- vacancy-ordered double perovskite K2SnBr6 (space group Fm-3m, no. 225): r2SCAN+rVV10 cell volume (36 atoms) 1156 Å³, volume per atom 32.10 Å³
- LiAgPu2Se4 (space group P2/m): DFT-r2SCAN unit cell volume 197.6 Å³, number of formula units Z 1
- Na2Ba6BiAsO12 (space group R-3, no. 148): MACE-MPA-0+D3(BJ) (machine-learned potential) cell volume (hexagonal axes, 66 atoms) 1103 Å³, volume per atom 16.71 Å³
- CuInS2 (copper indium sulfide) (space group Pmn2_1, no. 31): PET-MAD-S 1.6 (machine-learned potential) unit cell volume 170.3 Å³, number of atoms in the cell 8
- LiClO4 (space group Pnma): r2SCAN0 unit cell volume 277.7 Å³, number of atoms in the cell 24, volume per atom 11.57 Å³
- Cu-Sn compound Cu3Sn (space group P-6m2, no. 187): DFT (LDA) cell volume V (Z = 1) 58.17 Å³
- Sr2YF7 (strontium yttrium fluoride) (space group P2_1/c, no. 14): DFT-r2SCAN volume of the conventional unit cell 574.4 Å³, number of atoms in the cell 40, volume per atom 14.36 Å³
- AgCo7O8 (silver cobalt oxide) (space group R-3m, no. 166): PET-OMat-S (machine-learned potential) (remark: doubtful: it relaxed to a cell whose proportions differ from the given one's by over 8%) unit cell volume (hexagonal axes, 48 atoms) 484.4 Å³, volume per atom 10.09 Å³
- Yb2Ta3Ge4 (ytterbium tantalum germanide) (space group P2_1/c, no. 14): DFT-r2SCAN unit-cell volume (18 atoms) 331.2 Å³
- Ta-Ni compound Ta3Ni (space group P4/mmm, no. 123): PET-OMat-S (machine-learned potential) cell volume V 65.57 Å³, number of atoms in the cell 4
- Hf5ZrAs8 (space group I-4): DFT-PBEsol unit cell volume 519.2 Å³, number of atoms in the cell 28, volume per atom 18.54 Å³
- δ-NbN: DFT-PBE cell volume 87.34 Å³, number of atoms in the cell 8
- Zr15Ni16Sn14Sb2 (zirconium nickel tin antimonide) (space group I-42m, no. 121): DFT-r2SCAN conventional cell volume 1820 Å³, number of atoms in the cell 94
- Pt-Ir-Co compound Pt3Ir2Co5 (space group P3m1, no. 156): PET-OMat-S (machine-learned potential) cell volume V (10 atoms) 133.6 Å³
- BaCdAs (barium cadmium arsenide) (space group Cmc2_1, no. 36): DFT-r2SCAN cell volume (Z = 8) 719.8 Å³, volume per atom 29.99 Å³
- Zr3MoRh2 (space group P4/mmm): PET-OMat-S (machine-learned potential) unit cell volume 108.8 Å³, number of atoms in the cell 6
- L12 Pt3Fe: MEAM (force field) (remark: not the ground state) unit cell volume 56.80 Å³, number of atoms in the cell 4, volume per atom 14.20 Å³
- GeS2 (space group P2_1/c, no. 14): rVV10 unit cell volume 294.2 Å³, number of atoms in the cell 12, volume per atom 24.51 Å³
- B2NAs (space group R3m, no. 160): GFN1-xTB (tight binding) cell volume V (hexagonal axes, Z = 3) 116.7 Å³, volume per atom 9.725 Å³
- cubic vacancy-ordered double perovskite Rb2SnI6: DFT-PBEsol cell volume 1509 Å³, number of formula units Z 4
- Cd3S2Se (space group I-4m2, no. 119): DFT-PBEsol cell volume (Z = 2) 308.4 Å³
- TaNbMo2P4 (space group P3m1): DFT-PBE unit cell volume 122.0 Å³, number of formula units Z 1
- Al4P3As (space group Cm, no. 8): DFT-PBEsol unit-cell volume 337.7 Å³, number of atoms in the cell 16
- Ge3S2Se4 (space group P-3m1, no. 164): vdW-DF2 unit cell volume (Z = 1) 229.3 Å³, volume per atom 25.48 Å³
- AgAl2AsSe2 (space group I-4m2): DFT-HSE06 unit cell volume (12 atoms) 290.0 Å³
- Na4SnO4 (sodium tin oxide) (space group I-4, no. 82): r2SCAN+rVV10 cell volume (18 atoms) 336.8 Å³
- ScB3N4 (space group Pmm2, no. 25): DFT (LDA) volume of the unit cell (8 atoms) 71.16 Å³
- NbTa2MoB4 (niobium tantalum molybdenum boride) (space group Amm2, no. 38): DFT (LDA) cell volume 170.5 Å³, number of formula units Z 2, volume per atom 10.66 Å³
- Y4InN5 (yttrium indium nitride) (space group R3m, no. 160): DFT-r2SCAN cell volume (hexagonal axes) 453.9 Å³, number of atoms in the cell 30
- ZnAsSe2S (space group P-1, no. 2): HSE06+D3(BJ) unit cell volume (10 atoms) 216.3 Å³
- Hf-Zr-In compound HfZrIn6 (space group P4/nmm, no. 129): DFT-PBEsol volume of the conventional unit cell 345.9 Å³, number of formula units Z 2, volume per atom 21.62 Å³
- NiGeO4 (space group Cmmm, no. 65): DFT-r2SCAN conventional cell volume (12 atoms) 107.6 Å³, volume per atom 8.970 Å³